Calculated properties

PtS2 (space group P-3m1) / GFN1-xTB (tight binding) / unit cell volume (Z = 1): 48.73 Å³ / volume per atom: 16.24 Å³
Mg<sub>4</sub>Ca<sub>4</sub>SiGe<sub>3</sub> (space group I4mm) / GGA-PBEsol / cell volume V (24 atoms): 554.3 Å³
W<sub>5</sub>Ta (space group Cmmm) / r²SCAN+D3(BJ) / unit cell volume: 192.1 Å³ / number of formula units Z: 2
L12 Ag<sub>3</sub>Mg (space group Pm-3m) / r²SCAN / cell volume V (Z = 1): 69.76 Å³
Ag<sub>2</sub>BaF<sub>8</sub> (space group I422) / r²SCAN / volume of the unit cell: 387.9 Å³ / number of formula units Z: 2
LaFeAl2O6 (space group P4/mmm) / SevenNet-l3i5 (machine-learned potential) (remark: not the ground state) / cell volume (Z = 1): 103.4 Å³
PtCs<sub>2</sub>H<sub>2</sub> (space group I4/mmm) / PET-MAD-S 1.6 (machine-learned potential) / unit cell volume (10 atoms): 258.6 Å³
HfSH2 (space group Pmn21) / MACE-MPA-0 (machine-learned potential) / unit cell volume (8 atoms): 87.69 Å³ / volume per atom: 10.96 Å³
VFe (space group Imma) / GGA-PBEsol / unit-cell volume (8 atoms): 91.63 Å³
AgLaTe<sub>2</sub> (space group P2<sub>1</sub>2<sub>1</sub>2<sub>1</sub>) / r²SCAN / unit cell volume: 531.3 Å³ / number of atoms in the cell: 16
In<sub>3</sub>PAsSb (space group Cm) / SevenNet-0 (machine-learned potential) / unit cell volume (12 atoms): 367.1 Å³
Ga<sub>3</sub>Co (space group P4<sub>2</sub>/mnm) / r²SCAN+D3 / unit cell volume: 240.6 Å³ / number of atoms in the cell: 16
Pd<sub>4</sub>Os<sub>3</sub> (space group C2/m) / HSE / unit cell volume (14 atoms): 200.2 Å³
Heusler MnRh<sub>2</sub>Ge / vdW-DF2 / conventional cell volume: 242.9 Å³ / number of formula units Z: 4
AlB2-type TiB<sub>2</sub> / PET-OMat-S (machine-learned potential) / unit cell volume: 25.71 Å³ / number of atoms in the cell: 3 / volume per atom: 8.570 Å³
Bi<sub>4</sub>O<sub>4</sub>SeCl<sub>2</sub> (space group I4/mmm) / HSE / unit cell volume (22 atoms): 423.7 Å³ / volume per atom: 19.26 Å³
Ga<sub>4</sub>Al<sub>2</sub>P<sub>3</sub>Bi<sub>3</sub> (space group P-4m2) / GGA-PBE / cell volume V: 318.2 Å³ / number of atoms in the cell: 12
L12 GaPt<sub>3</sub> / LAK / unit-cell volume: 62.04 Å³ / number of atoms in the cell: 4
FeKO<sub>3</sub> (space group Pm-3m) / CHGNet 0.3.0 (machine-learned potential) / cell volume: 60.87 Å³ / number of formula units Z: 1
hcp K (space group P6<sub>3</sub>/mmc) / MACE-MPA-0 (machine-learned potential) / cell volume: 154.9 Å³ / number of atoms in the cell: 2
L12 Ni3Fe (space group Pm-3m) / r²SCAN / volume of the conventional unit cell (Z = 1): 43.40 Å³
pseudobrookite Ti<sub>2</sub>MgO<sub>5</sub> / r²SCAN / unit cell volume: 363.1 Å³ / number of formula units Z: 4
Nb<sub>2</sub>Ca<sub>2</sub>O<sub>7</sub> (space group P-1) / r²SCAN / volume of the unit cell: 320.1 Å³ / number of formula units Z: 2
MoNaBr<sub>4</sub> (space group I4<sub>1</sub>md) / r²SCAN / cell volume: 685.4 Å³ / number of atoms in the cell: 24 / volume per atom: 28.56 Å³